{"formula": "SrLa5BiS7", "sg": "P1", "xc": "Meep, on r2SCAN with the gap of HSE06", "polarization extinction ratio (PER) of the wire grid at 248 nm [dB]": 47.5, "WGP transmittance at 248 nm [%]": 41}